Cu2Al2TeSe3 [C2, monoclinic], magnesium dopant on a copper site (Mg_Cu), under the most favorable growth conditions for the defect by r²SCAN with HSE06 band edges -> energy of defect formation with the Fermi level at the gap centre 0.84 eV
C14H24Cl12MnN8Nb6 [Fm-3m, cubic] by r²SCAN+rVV10 -> average QTAIM charge of Mn 1.62 e, average QTAIM charge of Nb 1.39 e, average QTAIM charge of C 0.45 e, average QTAIM charge of N -1.35 e, average QTAIM charge of H 0.08 e, average QTAIM charge of Cl -0.62 e
Ti6AgSn [P-6m2] by DFT (r2SCAN) -> average volume of titanium atoms by Bader partitioning 14.7 Å³, average volume of silver atoms by Bader partitioning 25.1 Å³, average volume of tin atoms by Bader partitioning 28.2 Å³
Rb2Se2S [Cmc2_1, orthorhombic] by r²SCAN+rVV10 -> effective mass of electrons along the crystallographic a axis 0.27 m_e, conduction-band effective mass along c 0.70 m_e, electron effective mass along b 3.6 m_e
Cu3Al20Sb21 [P3, trigonal] by HSEsol -> volume per atom 28 Å³ per atom
Hf5Al3 [I4/mcm] by GAM -> heat of formation -0.3 eV atom⁻¹
ScTiMo2C3 [Cm, monoclinic] by DFT (r2SCAN) -> C11 389 GPa, C12 130 GPa, C13 125 GPa, C22 392 GPa, C23 93.1 GPa, C33 319 GPa
Rb2MgPu3O12 [P-1, triclinic] by r²SCAN+U -> calculated lowest direct bandgap 1.35 eV, calculated band gap with SOC 1.08 eV
AgZnPS4 [Pna21], interstitial H by r²SCAN with HSE06 band edges (remark: further charges may be stable) -> transition level ε(+/−) measured from the VBM 1.83 eV, transition level ε(+/−) measured down from the CBM 1.56 eV
Nb (100) grown on polar orthorhombic ZrO2 (100) by r²SCAN+rVV10 (remark: this method failed a lab check: work of separation) -> work per unit area to separate the interface into two free surfaces 2.41 J/m2
MgCdCr4O8 [F-43m, cubic] by r²SCAN+U -> average QTAIM charge of Mg 1.75 e, average QTAIM charge of Cd 1.29 e, average QTAIM charge of Cr 1.85 e, average QTAIM charge of O -1.31 e
FePd2Ag [P4/mmm, tetragonal] by DFT (r2SCAN) -> orbital-resolved DOS at E_F for Fe 3d (eV⁻¹ per Fe atom) 0.60, orbital-resolved DOS at E_F for Pd 4d (eV⁻¹ per Pd atom) 0.17, orbital-resolved DOS at E_F for Ag 4d (eV⁻¹ per Ag atom) 0.049
zinc manganite [I4_1/amd, tetragonal], for T = 600 K by r²SCAN+U -> frequency at which the normalised accumulated lattice thermal conductivity for 100 nm crystallites reaches 50% 91 1/cm, frequency at which the normalised accumulated lattice thermal conductivity for 100 nm crystallites reaches 90% 350 1/cm
BaCaAg2Zn2 [P-3m1, trigonal] by DFT (r2SCAN) (remark: metallic, and in good metals electrons carry most of the heat) -> electronic contribution to the thermal conductivity (WF law, PBEsol, 300 K) 23 W/mK, bulk-to-shear modulus ratio 3.78, longitudinal speed of sound 3.11 km/s, transverse speed of sound 1.38 km/s, mean acoustic wave velocity 1.55 km/s, T_D 157 K, minimum lattice thermal conductivity κ_min 0.38 W/mK
Cs6Rb2HfSnO8 [Pc] by hybrid DFT (HSE06) -> calculated lowest direct bandgap 4.08 eV, calculated band gap with SOC 3.99 eV
AgPdO2 [P2/m, monoclinic], electron transport by r²SCAN + spin-orbit coupling (remark: The undoped crystal's own electrons and holes change the coefficient by 10 μV/K or more up to 10¹⁸ per cm³ at 300 K, up to 10²⁰ at 600 K and up to 10²⁰ at 900 K, and the second set's often at heavier doping and lower temperature too. Those values hang on the gap, and on giving electrons and holes the same relaxation time. r2SCAN usually makes a gap too narrow. HSE06 gives these bands a gap of 1.23 eV) -> 600 K Seebeck coefficient when doped to 1e+18 carriers per cubic centimeter -131 μV/K, 600 K Seebeck coefficient when doped to 1e+19 carriers per cubic centimeter -186 μV/K, 600 K Seebeck coefficient when doped to 1e+20 carriers per cubic centimeter -232 μV/K, 600 K Seebeck coefficient when doped to 1e+21 carriers per cubic centimeter -83 μV/K
Ba2PoO5 [C2/c, monoclinic] by DFT (r2SCAN) -> energy above the convex hull 7 meV/atom, cohesive energy E_c 4.58 eV atom⁻¹, density 6.86 g cm⁻³, E_form (SOC) -1.934 eV atom⁻¹
Rh2MoO6 [P-31m, trigonal] by DFT (r2SCAN) -> shortest Mo–O distance 1.94 Å, shortest Rh–O distance 2.01 Å
Fe3Rh5 [Cmmm] by DFT (r2SCAN) -> elastic shear modulus 82.1 GPa, Young's modulus E 219 GPa, ν 0.33, density 10.5 g cm⁻³, K 220 GPa, elastic anisotropy (universal index) 2.0
NiPdZn2As2 [P-4m2, tetragonal], -0.75% [100] uniaxial strain by DFT (r2SCAN) -> calculated energy gap 0.0 eV
Cu2OF2 [Fddd, orthorhombic] by DFT (r2SCAN) -> bulk modulus 39 GPa
PtHBr [Ama2, orthorhombic] by r²SCAN shifted to the HSE06 gap + spin-orbit coupling -> RI at 589 nm (along a) 3.63, index of refraction for b-polarized light (589 nm) 3.04, n_c(589 nm) 2.42
IrPdCuAl [F-43m, cubic], +1% [110] uniaxial strain by DFT (r2SCAN) -> volume per atom 13 Å³ per atom
EuMgH4 [Cmc2_1, orthorhombic] by DFT (r2SCAN) -> energy above the convex hull 0.0 meV/atom, cohesive energy E_c 2.69 eV atom⁻¹, density 4.27 g cm⁻³